Formula & Space group & Functional & Remark & Result \\
\hline
silicon boron aluminum oxynitride glass (Si0.48B0.3Al0.22O0.963N0.518) & - & r2SCAN+rVV10 & a learned potential made the glass & volumetric mass density 2.566 g/cc; modulus of elasticity in tension 122.599 GPa; mean coordination of the cations 3.797; average nearest-neighbor bond length 1.654 Å; formation energy -2.178 eV per atom \\
Fe2Ni7 & P-62m, #189 & r²SCAN & - & average Bader charge of Fe 0.37 e; average Bader charge of Ni -0.11 e \\
K2PmSmS4 & P2/m, #10 & r2SCAN+rVV10 & - & conduction-band effective mass at 3° from the normal to the (001) plane 0.74 m_0; effective electron mass m*e (⊥ to that direction) 0.51 m_0 \\
NaRhF6 & R-3, #148 & CHGNet 0.3.0 (machine-learned potential) & - & frequency of the lowest Γ-point optical mode (negative values denote imaginary frequencies) 58.66 1/cm \\
Bi2MgTe4 & R-3m & r2SCAN+rVV10 & - & one-dimensional rms displacement of Bi atoms at 298 K 0.117 Å; one-dimensional rms displacement of Mg atoms at 298 K 0.126 Å; one-dimensional rms displacement of Te atoms at 298 K 0.109 Å \\
La2GaAl & P4/mmm & r²SCAN & - & average Bader charge of La 1.15 e; average Bader charge of Ga -1.20 e; average Bader charge of Al -1.11 e \\
orthorhombic Y4C5(110)/tetragonal MgF2(110) stack & - & r2SCAN+rVV10 & - & smallest cross-interface atomic separation 2.27 Å; potential step due to the interface dipole -0.0848 eV \\
Eu3AuO6 & P-1 & r²SCAN & - & elastic tensor component C11 208 GPa; elastic tensor component C12 96.5 GPa; elastic tensor component C13 111 GPa; elastic tensor component C22 289 GPa; elastic tensor component C23 77.1 GPa; elastic tensor component C33 155 GPa \\
LaZnSiSb & P-4m2, #115 & r2SCAN+rVV10 & - & net magnetic moment μ 0.0 μB per atom \\
YSc2AuN & P4/mmm, #123 & r²SCAN & - & density of states at the Fermi level with spin-orbit coupling 0.69 per eV per atom \\
Ni6SnSb & Pmm2, #25 & r²SCAN & - & N_3d(EF) of Ni in states/(eV·Ni atom) 0.67; N_5s(EF) of Sn in states/(eV·Sn atom) 0.049; N_5p(EF) of Sn in states/(eV·Sn atom) 0.27; N_5s(EF) of Sb in states/(eV·Sb atom) 0.052; N_5p(EF) of Sb in states/(eV·Sb atom) 0.30 \\
Ba2PbF6 & Immm & r²SCAN & - & theoretical band gap 5.4 eV \\
Sr2Ag5In5 & Pmmm, #47 & r²SCAN & - & average Bader charge of Sr 1.40 e; average Bader charge of Ag -0.46 e; average Bader charge of In -0.10 e \\
CaNiPtO4 & Imma, #74 & r2SCAN+U & - & m*h,a 0.74 m_0; hole eff. mass (c direction) 14 m_0; hole effective mass along the b axis 16 m_0 \\
RuRh & P-3m1, #164 & r²SCAN & - & Fermi-level density of states 1.02 per eV per atom \\
CsLiPbF6 & P312, #149 & r2SCAN shifted to the HSE06 gap & - & n⊥c (λ = 589 nm) 1.48; real part of the refractive index for E ∥ c at 589 nm 1.47 \\